crystal, space group, system, functional, calculated minimum direct band gap [eV], expt.
galena (PbS), Fm3̄m, geometry: r2SCAN-rVV10, PBE0, 1.31, "smallest direct gap = 0.41 eV (rocksalt, 300 K)"